Compound & Space group & System & Method & Remark & Result & experiment \\
\hline
Au$_4$AlSn$_5$ & C2/m, No. 12 & - & r²SCAN & - & V$_{zz}$(Al) 3.47 ×10²¹ V/m²; η of the EFG at Al 0.31; magnitude of e²qQ/h at the Al site 12.3 MHz; frequency of the uppermost Al NQR line 3.62 MHz & - \\
ordered Sn$_{0.125}$Ge$_{0.125}$Si$_{0.75}$ & Pmm2, No. 25 & at p = 1 GPa & ωB97X & - & calculated smallest valence-to-conduction band gap at the same k-point 5.214 eV & - \\
SnSe2 & R-3m & - & rVV10 & - & electronic DOS in a window of about ±0.2 eV centered on the Fermi energy 0.275 states/eV per atom; mean Fermi speed 2.776 10⁵ m/s & - \\
GeSeS & I2$_1$2$_1$2$_1$, No. 24 & - & r²SCAN & - & mass density 3.87 g/cm³; energy above the convex hull of competing phases 10 meV atom⁻¹; cohesive energy per atom 3.47 eV atom⁻¹ & GeSeS (β): density 3.6 g/cm³ (after shock compression) \\
Ni$_3$Pd$_2$Pt$_6$ & P$\bar{1}$, No. 2 & - & r²SCAN & - & V$_{zz}$(Pd) 1.50 ×10²¹ V/m²; magnitude of e²qQ/h at the Pd site 23.9 MHz; frequency of the uppermost Pd NQR line 6.98 MHz & - \\
NaLa(SeO4)2 & P-1 & - & HSE & - & calculated smallest valence-to-conduction band separation at the same k-point 5.94 eV; bandgap calculated with spin–orbit coupling (SOC) 5.86 eV & - \\
amorphous Si$_{44}$H$_{24}$C$_{20}$N$_{12}$ (density 2.240 g/cm³) & - & - & r²SCAN with HSE06's shift & a learned potential made the glass; this method failed a lab check: refractive index & index of refraction at 633 nm 2.477 & - \\
MnNi$_4$Ir & Cmmm, No. 65 & - & r²SCAN & - & mean net atomic charge of Mn from Bader analysis 0.84 e; mean net atomic charge of Ni from Bader analysis -0.01 e; mean net atomic charge of Ir from Bader analysis -0.82 e & - \\
SrScAgSSe$_2$ & Cmcm, No. 63 & - & r²SCAN & - & mass density 5.154 g/cm³; mean nearest-neighbour (NN) spacing 2.646 angstrom; lattice parameter along the a axis 4.055 angstrom; unit-cell edge length b 13.47 angstrom; unit cell dimension c 10.16 angstrom; average distance d$_{avg}$ from Sc to the 6 nearest atoms 2.779 angstrom & - \\
RhF$_3$ & R$\bar{3}$c, No. 167 & - & GGA-PBEsol & doubtful & static dielectric constant ε$_0$ 9.3 & - \\
ordered Cs$_{0.25}$Rb$_{0.75}$Cl & Pm$\bar{3}$m, No. 221 & - & r²SCAN+rVV10 & - & valence-band separation E$_{v1}$ − E$_{v2}$ 0.00 eV & - \\
CaPdAu$_3$ & Cmcm, No. 63 & - & r²SCAN & - & ε$_2$^inter(3 eV) 8.8; ε$_2$^inter(5 eV) 5.0 & - \\
cubic Hf$_3$N$_4$ & I$\bar{4}$3d, No. 220 & - & HSE06 + SOC & - & σ/τ (undoped, 900 K) 7.9e-05 ×10¹⁸ per Ω m s & - \\
4H-SiC & - & at p = 2.5 GPa & GGA-PBEsol & - & second-order elastic constant C$_{33}$ 561.2 GPa; second-order elastic constant C$_{44}$ 158.3 GPa; polycrystalline Poisson's ratio ν (Hill average) 0.181; polycrystalline P-wave velocity 12.17 km/s; shear sound speed (polycrystalline) 7.595 km/s; θ$_D$^el 1148 K & SiC (4H, P63mc) at ambient pressure: C44 163 GPa (300 K), Poisson's ratio 0.21 (298 K), longitudinal speed of sound 13.5 km/s, Debye temperature 1300 K (300 K); SiC (hexagonal (4H, 6H), P63mc) at ambient pressure: C33 565 GPa (single crystal, one value given for both 4H and 6H); SiC (phase not stated) at ambient pressure: transverse speed of sound 7640 m/s, or 7.64 km/s (ceramic, density 3.1 g/cm3, acoustic microscopy pulse echo) \\
ZnPdScO4 & C2/c & - & HSE & - & calculated smallest valence-to-conduction band separation at the same k-point 2.16 eV & - \\
Sr$_3$TiTa$_4$O$_{15}$ & Pc, No. 7 & - & r²SCAN & - & distance to the convex hull 34 meV atom⁻¹; cohesive energy per atom 6.97 eV atom⁻¹; mass density 6.92 g/cm³; formation energy per atom including spin-orbit coupling -3.293 eV atom⁻¹ & - \\
V$_3$AlC & Cmcm, No. 63 & - & r²SCAN & - & vibrational Helmholtz energy A$_{vib}$ at 50 K 63 meV atom⁻¹; vibrational Helmholtz energy A$_{vib}$ at 100 K 62 meV atom⁻¹; vibrational Helmholtz energy A$_{vib}$ at 200 K 54 meV atom⁻¹; vibrational Helmholtz energy A$_{vib}$ at 298 K 38 meV atom⁻¹; vibrational Helmholtz energy A$_{vib}$ at 600 K -47 meV atom⁻¹; vibrational Helmholtz energy A$_{vib}$ at 1000 K -216 meV atom⁻¹ & - \\
Ti$_5$TaC$_6$ & C2/m, No. 12 & - & r²SCAN & - & V/N 10.3 Å3/atom & - \\
SrLaMnSnO$_6$ & P1, No. 1 & - & r²SCAN+U shifted to the HSE06 gap & - & refractive index at 589 nm in a direction 50° from the a axis 2.15; refractive index at 589 nm in a direction 42° from the a axis 2.21; 589 nm refractive index along an indicatrix axis inclined at 34° to b 2.21 & - \\
cubic PbSe(100) deposited on cubic CdS(110) & - & - & r²SCAN+rVV10 with HSE06 band edges & - & VBO (film − the substrate) 1.51 eV & - \\
jalpaite Ag$_3$CuS$_2$ & - & - & HSEsol & - & calculated band-gap energy 0.90 eV & band gap 1.05 eV (jalpaite, 298 K, direct) \\
CoPd$_3$Pt$_3$ & R3m, No. 160 & non-spin-polarized & r²SCAN & - & V/N 14.4 Å3/atom & - \\
ordered CdSe$_{0.2}$S$_{0.8}$ & R3m, No. 160 & - & r²SCAN+rVV10 & - & Cd-projected ⟨ω$_{ph}$⟩ 99 cm^-1; Se-projected ⟨ω$_{ph}$⟩ 154 cm^-1; S-projected ⟨ω$_{ph}$⟩ 248 cm^-1 & - \\
NaAgCdSe$_2$ & P3m1, No. 156 & - & r²SCAN & - & lattice parameter along the a axis 4.381 angstrom; unit cell dimension c 7.255 angstrom; mass density 5.525 g/cm³; mean nearest-neighbour (NN) spacing 2.744 angstrom; average distance d$_{avg}$ from Se to the 7 nearest atoms 2.880 angstrom & - \\